Computed values

| Compound | Symmetry | System | Functional | Result |
|---|---|---|---|---|
| orthorhombic Rh5CuAl6 | Immm | - | DFT-r2SCAN | absorptive part of the interband relative permittivity at 0.5 eV 58; absorptive part of the interband relative permittivity at 0.75 eV 41; absorptive part of the interband relative permittivity at 1 eV 44; absorptive part of the interband relative permittivity at 1.25 eV 28; absorptive part of the interband relative permittivity at 1.5 eV 19; absorptive part of the interband relative permittivity at 2 eV 11 |
| monoclinic WO2F | C2/c | at a temperature of 600 K | r2SCAN+U | κL,a 5.0 W/m-K; κph ∥ b 6.2 W/m-K; κph ∥ c 6.2 W/m-K |